Crystal  Space group  Theory  Result
Hf3Ni2AuZn3  P-62m, #189  r2SCAN  Hf 5d PDOS at EF (states/eV/Hf atom) 0.83; Ni 3d PDOS at EF (states/eV/Ni atom) 0.34; Au 5d PDOS at EF (states/eV/Au atom) 0.072; Zn 3d PDOS at EF (states/eV/Zn atom) 0.010
Ni5Ir  P-62m, #189  r2SCAN  Ni 3d PDOS at EF (states/eV/Ni atom) 1.18; Ir 5d PDOS at EF (states/eV/Ir atom) 0.67
Sr2Zn17  R-3m, #166  r2SCAN  Sr 4d PDOS at EF (states/eV/Sr atom) 0.80; Zn 3d PDOS at EF (states/eV/Zn atom) 0.007
La3Au2Zn  P4/mmm  r2SCAN  La 5d PDOS at EF (states/eV/La atom) 1.04; La 4f PDOS at EF (states/eV/La atom) 0.12; Au 5d PDOS at EF (states/eV/Au atom) 0.077; Zn 3d PDOS at EF (states/eV/Zn atom) 0.022
tetraberyllium boride  P4/nmm, #129  r2SCAN  B 2p PDOS at EF (states/eV/B atom) 0.11
SrRuRhAs2  I-4m2, #119  r2SCAN  Sr 4d PDOS at EF (states/eV/Sr atom) 0.41; Ru 4d PDOS at EF (states/eV/Ru atom) 0.46; Rh 4d PDOS at EF (states/eV/Rh atom) 0.27; As 4s PDOS at EF (states/eV/As atom) 0.017; As 4p PDOS at EF (states/eV/As atom) 0.22
ScTiO  P4/nmm, #129  r2SCAN  Sc 3d PDOS at EF (states/eV/Sc atom) 0.56; Ti 3d PDOS at EF (states/eV/Ti atom) 1.11; O 2p PDOS at EF (states/eV/O atom) 0.049
Sc2Ni2Ga3  C2/m, #12  r2SCAN  Sc 3d PDOS at EF (states/eV/Sc atom) 1.08; Ni 3d PDOS at EF (states/eV/Ni atom) 0.57; Ga 4s PDOS at EF (states/eV/Ga atom) 0.036; Ga 4p PDOS at EF (states/eV/Ga atom) 0.42
Zr6In2N  Fm-3m, #225  r2SCAN  Zr 4d PDOS at EF (states/eV/Zr atom) 1.15; In 5s PDOS at EF (states/eV/In atom) 0.008; In 5p PDOS at EF (states/eV/In atom) 0.26; N 2p PDOS at EF (states/eV/N atom) 0.25
SrPt4Si12  Im-3, #204  r2SCAN  Sr 4d PDOS at EF (states/eV/Sr atom) 0.29; Pt 5d PDOS at EF (states/eV/Pt atom) 0.15; Si 3p PDOS at EF (states/eV/Si atom) 0.58
CaV4O8  C2/m, #12  r2SCAN+U  Ca 3d PDOS at EF (states/eV/Ca atom) 0.011; V 3d PDOS at EF (states/eV/V atom) 0.54; O 2p PDOS at EF (states/eV/O atom) 0.081
Ca6Ag2Ga  Fmmm, #69  r2SCAN  Ca 3d PDOS at EF (states/eV/Ca atom) 0.47; Ag 4d PDOS at EF (states/eV/Ag atom) 0.028; Ga 4s PDOS at EF (states/eV/Ga atom) 0.026; Ga 4p PDOS at EF (states/eV/Ga atom) 0.57
Zr4CP2N  P-3m1, #164  r2SCAN  Zr 4d PDOS at EF (states/eV/Zr atom) 0.63; C 2p PDOS at EF (states/eV/C atom) 0.089; P 3p PDOS at EF (states/eV/P atom) 0.12; N 2p PDOS at EF (states/eV/N atom) 0.046
HfZrFeNi  F-43m, #216  r2SCAN  Hf 5d PDOS at EF (states/eV/Hf atom) 0.78; Zr 4d PDOS at EF (states/eV/Zr atom) 0.82; Fe 3d PDOS at EF (states/eV/Fe atom) 0.59; Ni 3d PDOS at EF (states/eV/Ni atom) 1.09
Y5Mg4Hf  P4/mmm, #123  r2SCAN  Y 4d PDOS at EF (states/eV/Y atom) 1.05; Hf 5d PDOS at EF (states/eV/Hf atom) 1.20
NaZn13-type BaCu13  -  r2SCAN  Ba 5d PDOS at EF (states/eV/Ba atom) 0.55; Cu 3d PDOS at EF (states/eV/Cu atom) 0.097
Mg2RhPd2Zn5  P4/mbm, #127  r2SCAN  Rh 4d PDOS at EF (states/eV/Rh atom) 0.58; Pd 4d PDOS at EF (states/eV/Pd atom) 0.13; Zn 3d PDOS at EF (states/eV/Zn atom) 0.006
La6GeSb2Te3  C2/m, #12  r2SCAN+rVV10  La 5d PDOS at EF (states/eV/La atom) 0.58; La 4f PDOS at EF (states/eV/La atom) 0.083; Ge 4s PDOS at EF (states/eV/Ge atom) 0.001; Ge 4p PDOS at EF (states/eV/Ge atom) 0.10; Sb 5s PDOS at EF (states/eV/Sb atom) 0.002; Sb 5p PDOS at EF (states/eV/Sb atom) 0.078
La3Cu9Zn2  Immm, #71  r2SCAN  La 5d PDOS at EF (states/eV/La atom) 0.86; La 4f PDOS at EF (states/eV/La atom) 0.11; Cu 3d PDOS at EF (states/eV/Cu atom) 0.071; Zn 3d PDOS at EF (states/eV/Zn atom) 0.008
CaYIr2Al  Imm2, #44  r2SCAN  Ca 3d PDOS at EF (states/eV/Ca atom) 0.19; Y 4d PDOS at EF (states/eV/Y atom) 0.63; Ir 5d PDOS at EF (states/eV/Ir atom) 0.39; Al 3p PDOS at EF (states/eV/Al atom) 0.43
Sr2Pd4AuGa3  P-4m2  r2SCAN  Sr 4d PDOS at EF (states/eV/Sr atom) 0.40; Pd 4d PDOS at EF (states/eV/Pd atom) 0.25; Au 5d PDOS at EF (states/eV/Au atom) 0.11; Ga 4s PDOS at EF (states/eV/Ga atom) 0.071; Ga 4p PDOS at EF (states/eV/Ga atom) 0.64
Sc3B4  Immm  r2SCAN  Sc 3d PDOS at EF (states/eV/Sc atom) 0.72; B 2p PDOS at EF (states/eV/B atom) 0.12
Sc2Pt4ZnSi3  P-4m2, #115  r2SCAN  Sc 3d PDOS at EF (states/eV/Sc atom) 0.90; Pt 5d PDOS at EF (states/eV/Pt atom) 0.47; Zn 3d PDOS at EF (states/eV/Zn atom) 0.017; Si 3p PDOS at EF (states/eV/Si atom) 0.40
Zr2CoCuZn  P21/m, #11  r2SCAN  Zr 4d PDOS at EF (states/eV/Zr atom) 0.99; Co 3d PDOS at EF (states/eV/Co atom) 0.58; Cu 3d PDOS at EF (states/eV/Cu atom) 0.12; Zn 3d PDOS at EF (states/eV/Zn atom) 0.016